Task: estimate the r2SCAN+rVV10 result for Rb3Ac2PuS6 [C2/m].
Answer: average atomic basin volume of rubidium from Bader analysis 28.8 Å3, average atomic basin volume of actinium from Bader analysis 25.2 Å3, average atomic basin volume of plutonium from Bader analysis 21.4 Å3 and average atomic basin volume of sulfur from Bader analysis 35.9 Å3